Calculated properties

r2SCAN predicts that YRhPdGe2 [I-4m2] has a shear modulus of 46.4 GPa, an E of 125 GPa, a Poisson's ratio σ of 0.34, a mass per unit volume of 8.32 g/cm³, a K of 131 GPa and a universal anisotropy index A^U of 0.35.